Calculated properties

2H-tungsten diselenide, complex formed by a rhenium dopant on a tungsten site and a tungsten vacancy defect
functional: HSE06
total spin moment for q = -2: 1 μ_B

monoclinic ZrO2 (P21/c), Ca on Zr's site next to Ca on Zr's site
functional: HSE06
remark: the host may rearrange around Ca_Zr–Ca_Zr(0)
total spin moment for q = 0: 0 μ_B

zinc-blende InP (F-43m), Be on In's site next to a vacancy of P
functional: HSE06
total spin moment for q = +2: 0 μ_B
total spin moment for q = 0: 0 μ_B

w-aluminum nitride, complex formed by a nitrogen vacancy defect and a hydrogen interstitial
functional: HSE06
remark: the atom fills the vacancy
total spin moment for q = +2: 0 μ_B